Computed values

P-type transport in SrCa3Ge2 (#26) was studied in HSE06 + spin-orbit coupling, where its highest power factor over relaxation time (300 K) equals 7.0 ×10¹⁰ W/(m K² s), its highest power factor over relaxation time (600 K) equals 14 ×10¹⁰ W/(m K² s) and its highest power factor over relaxation time (900 K) equals 20 ×10¹⁰ W/(m K² s).